Calculated properties

formula & symmetry & system & method & result \\
\hline
NbS2 & #166 & - & r²SCAN+rVV10 & reflection dip wavelength λ_dip 420 nm; dip reflectance 18 % \\
BaSrZnP2(010) surface & #36 & - & r²SCAN+rVV10 & surface energy σ 0.87 J/m^2 \\
Al5As3Sb2 & #160 & - & HISS & theoretical Eg^dir 1.687 eV \\
stannite Cu2MnSnSe4 & I-42m & Pb substituting for Sn, 1 in 4 & HSE & net spin magnetisation per cell 19.5 μ_B; largest local magnetic moment (spin contribution) 4.492 μ_B \\